Calculated properties

When B2 RuGa in Pm-3m is calculated with r²SCAN, the binding energy per atom relative to free atoms is 4.88 eV/atom.